r2SCAN predicts that HfZr5 in P-62m has a Fermi-level DOS including spin-orbit effects of 0.76 per eV per atom and an atomization energy per atom with SOC of 5.65 eV/atom.
r2SCAN gives Rh2Pt2Zn in C2/m a 450 nm reflectance of 69 %, a 550 nm reflectance of 72 %, a 633 nm reflectance of 73 % and a 650 nm reflectance of 73 %.
HSE06 gives a vacancy on the F sublattice (V(F)) in Rb2MoO2F4 in Ama2, No. 40 (site 8c at 0.07 0.38 0.74) a trap level E_t − E_v (1+/0) of 4.22 eV and a trap depth E_c − E_t (1+/0) of 0.89 eV.
r²SCAN+rVV10 predicts that Sn2SiS4 in P21/c, No. 14 has a conduction-band effective mass 31° off the bc-plane normal of 0.44 m₀, an electron m* (∥ b) of 1.3 m₀ and a m_e* at 31° from c of 1.3 m₀.
HSE06 gives Nb3ICl7 in P3m1, No. 156 a magnitude of the largest Nb magnetic moment within atomic spheres of 0.17 μ_B.
r2SCAN predicts that FeB3 in Pmm2, No. 25 has a mean atomic volume of 7.2 Å3/atom.
r²SCAN + spin-orbit coupling gives CsK2BAs2 in C2/c, No. 15 a spin splitting ΔE_VB of 0.00 meV, a linear spin-splitting coefficient for holes of 0.00 eV Å, a SOC-induced conduction-band spin splitting of 0.00 meV and a conduction-band spin-splitting coefficient α of 0.00 eV Å.
r2SCAN gives KZn4Sb3O12 in R3 a density ρ of 5.67 g/cm3, an energy above the convex hull of competing phases of -17 meV per atom and a cohesive energy of the solid of 4.07 eV/atom.
Experimentally, MgCr2O4 (Fd-3m) has a refractive index of 2 (picrochromite, cubic, at 589 nm). HSE06 predicts that magnesiochromite (magnesium chromite) has an electronic contribution to the dielectric constant of 3.95, a refr. index of 1.99, a birefringence of 0.000, a R (below E_g) of 0.109 and an α_el of 8.60 Å³ per formula unit.
r²SCAN+rVV10 predicts that ordered Sc2Te2.5S0.5 in C2/m, No. 12 has a solar absorptance of an opaque sample of 63 %, a visible light transmittance of a 10 nm film of 36 %, a hyperbolic bandwidth of 0.13 eV and an absorptive part ε_2 of the interband dielectric function averaged from 800 to 2500 nm of 3.8.
HSE06 gives a (100) slab of CaPd2PAs in I4mm, No. 107 (8.4 Å film) a computed energy band gap of 0.00 eV.
r2SCAN predicts that Ba2PtO4 in I4/mmm, No. 139 has a reflection dip wavelength λ_dip of 460 nm and a dip reflectivity R_dip of 9 %.
In experiments on SrS (Fm-3m), the cohesive energy is 226 kcal/mol (298 K) and the density is 3.7 g/cm³ (NaCl type). r²SCAN+rVV10 gives rock-salt strontium sulfide an E_hull of 0.0 meV per atom, a cohesive energy of the solid of 5.00 eV/atom and a density ρ of 3.65 g/cm3.
LDA predicts that Ag2Al in Pmmn (-1.5% biaxial strain in the (001) plane) has a N(E) within ~0.2 eV of E_F of 0.307 states/eV per atom, a strain energy per atom of 4.054 meV per atom and a mean in-plane normal stress in the tension-positive convention of -2.944 GPa.
r2SCAN gives AgRhSe2 in P63/mmc, No. 194 a V_zz(Ag) of -18.7 ×10²¹ V/m², an electric field gradient asymmetry η at the silver nucleus of 0.00, a V_zz(Rh) of 5.11 ×10²¹ V/m², an electric field gradient asymmetry η at the rhodium nucleus of 0.00, a V_zz(Se) of 4.76 ×10²¹ V/m² and an electric field gradient asymmetry η at the selenium nucleus of 0.00.
HSE06 + spin-orbit coupling gives the InGaP (In content 62.5%)/In0.4375Al0.4375Ga0.125P heterojunction (substrate: In0.625Ga0.375P(001)) an E_c(In0.4375Al0.4375Ga0.125P) - E_c(In0.625Ga0.375P) of 0.151 eV, an E_v(In0.625Ga0.375P) - E_v(In0.4375Al0.4375Ga0.125P) of 0.177 eV, a computed E_g(In0.625Ga0.375P) of 1.714 eV and a computed E_g(In0.4375Al0.4375Ga0.125P) of 2.042 eV.
r2SCAN gives Gd2ReO5 in I4/m, No. 87 a hole eff. mass (ab plane) of 13 m₀ and a c-axis hole effective mass of 1.4 m₀.
r²SCAN+rVV10 gives Ba3SnO in Imma, No. 74 (remark: has imaginary modes; may be too low, without LO-TO splitting) a high-frequency edge of the phonon DOS of 304 1/cm.
r2SCAN predicts that Fe4Ni15Si in P4/mmm, No. 123 has a density of states at the Fermi energy of 0.62 per eV per atom.
r2SCAN gives PdPt9Sn2 in P4/mmm, No. 123 a mean atoms-in-molecules (AIM) charge on Pd of 0.16 e, a mean atoms-in-molecules (AIM) charge on Pt of -0.30 e and a mean atoms-in-molecules (AIM) charge on Sn of 1.27 e.
r2SCAN predicts that Sc12MgNi6 in Im-3, No. 204 has a compression modulus of 70 GPa.
r²SCAN+rVV10 gives amorphous Ge50In20Te30 (remark: a learned potential made the glass; this method failed its lab check; its conductivities tend to be low) a vibrational thermal conductivity at 600 K in the Allen–Feldman model of 0.204 W/m-K.
r²SCAN+rVV10 predicts that ilmenite-type CaSnO3(0001) with a cubic LaTe(100) overlayer has a minimum distance across the interface d_min of 2.27 Å and an interface dipole Δ of 2.54 eV.
r²SCAN+U gives MgCo2V2O8 in C2/m, No. 12 (at 600 K) a cubic-to-harmonic force ratio in percent at classical thermal displacements of 21, a percentage contribution of four-phonon processes to the scattering of heat-carrying phonons of 9 and a coherences' conductivity κ_C as a percentage of total lattice thermal conductivity of 16.